DFT results

| Crystal | Symmetry | Theory | Result |
|---|---|---|---|
| Co3NiSi8 | Pm-3m | r²SCAN | cell volume (Z = 1) 150.8 Å³; volume per atom 12.57 Å³ |
| Bi2Br9Cs3 | P-3m1 | r2SCAN+rVV10 | cell volume 529.2 Å³; number of atoms in the cell 14 |
| BaCoLaO6Ru | P21 | r2SCAN+U | cell volume (Z = 2) 254.2 Å³ |
| Pb4S4SnTe | R3m | r2SCAN+rVV10 | cell volume (hexagonal axes, Z = 3) 816.6 Å³; volume per atom 27.22 Å³ |
| NaAlO2 | P63/mmc | r²SCAN | cell volume (Z = 2) 75.44 Å³ |
| Fe3Hf2Ru3Si3Zr | Imm2 | MACE-MPA-0 (machine-learned potential) | cell volume 335.1 Å³; number of atoms in the cell 24; volume per atom 13.96 Å³ |
| Bi2ClS4Y | C2/m | GGA-PBEsol | cell volume 376.6 Å³; number of formula units Z 2; volume per atom 23.54 Å³ |
| VZrPt2S8 | P3m1 | optPBE-vdW | cell volume (Z = 1) 245.8 Å³; volume per atom 20.48 Å³ |
| LuMg3Te4 | Cmmm | GGA-PBEsol | cell volume (16 atoms) 424.8 Å³; volume per atom 26.55 Å³ |
| Cd3BeCr8S16 | P63mc | r²SCAN | cell volume (Z = 2) 1049 Å³ |
| Au2Ba4O | I4/mmm | GGA-PBEsol | cell volume (14 atoms) 447.3 Å³ |
| Ba2La4O9Sr | R3 | GGA-PBEsol | cell volume (hexagonal axes, 48 atoms) 902.6 Å³ |
| GeIrOsP3 | Pm | HSE | cell volume 90.66 Å³; number of formula units Z 1 |
| Br3ClIr | Cc | HSE06+D3(BJ) | cell volume (Z = 4) 517.6 Å³ |
| N3Y4 | I4/mmm | SevenNet-0 (machine-learned potential) | cell volume (Z = 2) 241.8 Å³ |
| Nb2Ru3Sc | P4/mmm | r²SCAN | cell volume 95.63 Å³; number of atoms in the cell 6 |
| F15K8Tl3Zn2 | I4mm | r²SCAN | cell volume (Z = 2) 1001 Å³ |
| Cu2In2O3S | Cm | GGA-PBEsol | cell volume (Z = 2) 231.5 Å³ |
| B3InP4 | P-43m | GGA-PBE | cell volume (8 atoms) 120.0 Å³; volume per atom 15.00 Å³ |
| InPd10Zn | C2/m | GAM | cell volume (24 atoms) 389.6 Å³ |
| BiNbO6Pb2 | P4/mmm | PET-OMat-S (machine-learned potential) | cell volume (Z = 1) 157.5 Å³; volume per atom 15.75 Å³ |
| CaO3V | P-1 | r2SCAN+U | cell volume 119.0 Å³; number of atoms in the cell 10 |
| AsLi2Ni3 | R-3m | PET-OMat-S (machine-learned potential) | cell volume (hexagonal axes) 231.3 Å³; number of atoms in the cell 18 |
| monoclinic AgO | - | HSE | cell volume 111.9 Å³; number of atoms in the cell 8 |
| NbSe4Ta2 | Pm | GGA-PBEsol | cell volume 294.8 Å³; number of formula units Z 2 |
| InLiO7P2 | P21 | HSE | cell volume 282.0 Å³; number of atoms in the cell 22 |
| As3KMg4 | P4/mmm | r²SCAN | cell volume 203.9 Å³; number of formula units Z 1; volume per atom 25.49 Å³ |
| Cs2SnBrCl3I2 | Fmm2 | HSE | cell volume (36 atoms) 1416 Å³ |
| Ca2Pt4Si3Ta | P-4m2 | r2SCAN+SOC | cell volume (10 atoms) 179.6 Å³; volume per atom 17.96 Å³ |
| AlIn2 | C2/c | r2SCAN+D3(BJ)-ATM+SOC | cell volume 274.9 Å³; number of atoms in the cell 12 |
| ClPr3S8Si2 | C2/c | r²SCAN | cell volume (56 atoms) 1332 Å³ |
| ScYO2 | R-3m | r²SCAN | cell volume (hexagonal axes) 187.8 Å³; number of formula units Z 3 |